First-principles data

orthorhombic VPd₆Pt₂ (Fmmm, no. 69); r2SCAN; bulk modulus 211 GPa
rhombohedral PbSnTe₂ (R3̄m, no. 166), at 300 K; r2SCAN+rVV10; frequency below which heat is carried (50%) 41 cm-1; frequency below which heat is carried (90%) 93 cm-1
monoclinic AgInTiTe₃ (P2₁/m, no. 11); r2SCAN+rVV10; reflectance (450 nm) 43 %; reflectance (550 nm) 46 %; reflectance (633 nm) 48 %; reflectance (650 nm) 47 %
rhombohedral YScSeS (R3m, no. 160); r2SCAN; energy of formation -2.03 eV/atom
Ca2AgZnN (P21/m); r2SCAN; permittivity at 633 nm (ε1) 0.70; permittivity at 633 nm (ε2) 8.5
CaBr2·2H2O (C2/m); r2SCAN+rVV10; electrons per atom (filled shells, O 2p) 5.1; band centre from the valence band top (filled shells, O 2p) -4.03 eV; electrons per atom (filled shells, H 1s) 0.4; band centre from the valence band top (filled shells, H 1s) -6.88 eV; electrons per atom (filled shells, Br 4p) 5.7; band centre from the valence band top (filled shells, Br 4p) -0.79 eV
trigonal PtPbSbO₆ (P312, no. 149); optB88-vdW; density of states within about 0.2 eV of the Fermi level 0.351 states/eV per atom
La2(SO4)3 (C2/c); r2SCAN; electrons per atom (filled shells, O 2p) 4.8; band centre from the valence band top (filled shells, O 2p) -2.67 eV
tetragonal PbTiO₃(100) covered by hexagonal BaAgP(101̄0); r2SCAN+rVV10 with HSE06 band edges; valence offset (film less substrate) 2.38 eV; conduction offset (film less substrate) 0.258 eV
SrTeO3 (P21/c), at 300 K; r2SCAN; cubic forces at classical thermal displacements percent of harmonic 17; four phonon percent of heat carrying phonons scattering 12; tunnelling percent of conductivity 15
MnNi6Zn5 (Cmmm); r2SCAN; energy of formation -0.25 eV/atom
orthorhombic BaLaAsO (Pmc2₁, no. 26); r2SCAN+rVV10; electron density of states mass 0.39 m_e; effective density of conduction states at 300 K 6e+18 per cm³; distance to the next conduction band 0.85 eV; hole mass 0.37 m_e; hole density of states mass 1.0 m_e; effective density of valence states at 300 K 2.7e+19 per cm³
orthorhombic GaNb₅O₁₂ (Cmmm, no. 65); HSE06; theoretical band gap 0.00 eV
trigonal Ba₃HfSnPbO₉ (P3m1, no. 156); r2SCAN; lowest optical phonon at the zone centre (negative if imaginary) 88.22 cm⁻¹; mean electronic relative permittivity 4.622; long-wavelength refractive index (mean over directions) 2.150; birefringence (extraordinary less ordinary index) -0.007
Hf5MnFe4 (P4/mmm); r2SCAN+SOC; magnetic anisotropy constant 3.60 MJ/m³; magnetic anisotropy energy 0.71 meV per magnetic atom
orthorhombic Zr₃MoRu₂Si₃ (Amm2, no. 38), -1% uniaxial strain along [001]; r2SCAN (remark: doubtful: the average over energy may be far from the value at the Fermi level itself, and can even change the other way); density of states within about 0.2 eV of the Fermi level 0.330 states/eV per atom